r2SCAN+rVV10 predicts that C7H4N4O3Zn (P21/c, monoclinic) has a unit cell volume (76 atoms) of 746.3 Å³.

PET-OMAD-S (machine-learned potential) gives TaNbAsN (Pc, monoclinic) a unit cell volume of 127.4 Å³ and a number of atoms in the cell of 8.

LDA predicts that ordered K0.25Cs0.75Br0.25I0.25Cl0.5 (P4/mmm, tetragonal) has a unit cell volume of 337.1 Å³, a number of atoms in the cell of 8 and a volume per atom of 42.14 Å³.

r2SCANh predicts that TiOF2 (P4bm) has a unit cell volume (Z = 2) of 110.8 Å³.

PBE+D3(BJ) predicts that rocksalt GeC has a unit cell volume of 81.89 Å³ and a number of formula units Z of 4.

r²SCAN gives K2WO2F4 (C2/m, monoclinic) a unit cell volume of 271.8 Å³ and a number of atoms in the cell of 18.

LDA gives Y2GaSi2 (C2/m, monoclinic) a unit cell volume (Z = 2) of 193.3 Å³ and a volume per atom of 19.33 Å³.

HSE06 gives Al2B2AsP3 (Pm, monoclinic) a unit cell volume (Z = 1) of 129.8 Å³ and a volume per atom of 16.22 Å³.

r2SCAN+D3(BJ)-ATM predicts that Cs2MgBr4 (I4/mmm, tetragonal) has a unit cell volume of 508.8 Å³ and a number of atoms in the cell of 14.

r²SCAN gives Zn3Hg3S4Te2 (P3m1, trigonal) a unit cell volume of 307.0 Å³, a number of formula units Z of 1 and a volume per atom of 25.58 Å³.

r²SCAN predicts that Sc2PtGe2 (P4/mbm) has a unit cell volume (10 atoms) of 176.7 Å³.

LDA gives Ti3Ga5 (Pmmm) a unit cell volume (Z = 1) of 117.5 Å³.

r²SCAN gives KSrPd4 (F-43m, cubic) a unit cell volume (Z = 4) of 479.0 Å³ and a volume per atom of 19.96 Å³.

EAM (force field) gives AlCu (R-3m) (remark: doubtful: it relaxed to a cell whose proportions differ from the given one's by over 8%) a unit cell volume (hexagonal axes) of 86.50 Å³, a number of formula units Z of 3 and a volume per atom of 14.42 Å³.

r²SCAN predicts that LaAlO3 (Imma, orthorhombic) has a unit cell volume of 218.1 Å³ and a number of atoms in the cell of 20.

r2SCAN+rVV10 gives RbNbSe2 (P63/mmc, hexagonal) a unit cell volume (8 atoms) of 189.7 Å³ and a volume per atom of 23.71 Å³.

HSE06 gives Zr2N (P42/mnm, tetragonal) a unit cell volume (6 atoms) of 95.55 Å³.

PBE+U predicts that Ba4Fe2In2O9 (Fmmm, orthorhombic) has a unit cell volume (Z = 4) of 1190 Å³.

r2SCAN+rVV10 gives ordered Na0.5Li0.5BeN (P21, monoclinic) a unit cell volume (12 atoms) of 116.3 Å³ and a volume per atom of 9.690 Å³.

PBEsol gives Ba2SrMnReO8 (R3m) a unit cell volume (hexagonal axes) of 603.9 Å³ and a number of formula units Z of 3.

optB86b-vdW gives LaRh (Cmcm, orthorhombic) a unit cell volume of 185.4 Å³, a number of formula units Z of 4 and a volume per atom of 23.17 Å³.

r²SCAN gives SiGe3O8 (P1, triclinic) a unit cell volume of 190.7 Å³, a number of formula units Z of 1 and a volume per atom of 15.90 Å³.

LDA predicts that Ni2AgSn (Fm-3m, cubic) has a unit cell volume (Z = 4) of 220.0 Å³ and a volume per atom of 13.75 Å³.

r2SCAN+U gives CaFe2O3 (Pmmn, orthorhombic) a unit cell volume (12 atoms) of 161.5 Å³.